Computed values

| crystal | symmetry | method | result |
|---|---|---|---|
| Cs6Au3H2Cl | C2/m | r2SCAN+rVV10 | mean Bader charge (Cs) 0.78 e; mean Bader charge (Au) -0.78 e; mean Bader charge (H) -0.76 e; mean Bader charge (Cl) -0.85 e |
| Ni7Cu | Fm-3m | DFT-r2SCAN | mean Bader charge (Ni) -0.01 e; mean Bader charge (Cu) 0.06 e |
| Cd2PtPuO6 | C2/m | r2SCAN+U | mean Bader charge (Cd) 1.33 e; mean Bader charge (Pt) 1.12 e; mean Bader charge (Pu) 2.58 e; mean Bader charge (O) -1.06 e |
| Ti3FeIr2GaAl2 | Amm2 | DFT-r2SCAN | mean Bader charge (Ti) 1.43 e; mean Bader charge (Fe) -1.91 e; mean Bader charge (Ir) -2.56 e; mean Bader charge (Ga) -0.19 e; mean Bader charge (Al) 1.47 e |
| Cu3MnS4 | P-43m | DFT-r2SCAN | mean Bader charge (Cu) 0.58 e; mean Bader charge (Mn) 1.09 e; mean Bader charge (S) -0.71 e |
| Mg4NiIr | P4/mmm | DFT-r2SCAN | mean Bader charge (Mg) 1.47 e; mean Bader charge (Ni) -2.85 e; mean Bader charge (Ir) -3.02 e |
| LiPt2 | Fd-3m | DFT-r2SCAN | mean Bader charge (Li) 0.90 e; mean Bader charge (Pt) -0.45 e |
| Nb12AuAl3 | Pmmm | DFT-r2SCAN | mean Bader charge (Nb) 0.20 e; mean Bader charge (Au) -1.81 e; mean Bader charge (Al) -0.21 e |
| Pd3Au12Zn | P4/mmm | DFT-r2SCAN | mean Bader charge (Pd) 0.08 e; mean Bader charge (Au) -0.08 e; mean Bader charge (Zn) 0.72 e |
| Zr5Re24 | I-43m | DFT-r2SCAN | mean Bader charge (Zr) 1.65 e; mean Bader charge (Re) -0.34 e |
| CaFeTa2N4 | Cmcm | DFT-r2SCAN | mean Bader charge (Ca) 1.47 e; mean Bader charge (Fe) 0.77 e; mean Bader charge (Ta) 2.28 e; mean Bader charge (N) -1.70 e |
| Re7B3 | P6_3mc | DFT-r2SCAN | mean Bader charge (Re) 0.24 e; mean Bader charge (B) -0.56 e |
| NbNiPt14 | P4/mmm | DFT-r2SCAN | mean Bader charge (Nb) 1.76 e; mean Bader charge (Ni) 0.59 e; mean Bader charge (Pt) -0.17 e |
| HfPdIn | P-62c | DFT-r2SCAN | mean Bader charge (Hf) 1.62 e; mean Bader charge (Pd) -1.49 e; mean Bader charge (In) -0.13 e |
| Sc6CuSb2 | P-62m | DFT-r2SCAN | mean Bader charge (Sc) 1.26 e; mean Bader charge (Cu) -3.00 e; mean Bader charge (Sb) -2.28 e |
| Ca4TlPbN2 | Amm2 | DFT-r2SCAN | mean Bader charge (Ca) 1.38 e; mean Bader charge (Tl) -0.68 e; mean Bader charge (Pb) -0.83 e; mean Bader charge (N) -2.00 e |